First-principles data

* AgRhBa2 (R3m): r2SCAN+rVV10 mean Bader basin volume (Ba) 47.5 Å³, mean Bader basin volume (Rh) 30.7 Å³, mean Bader basin volume (Ag) 26.4 Å³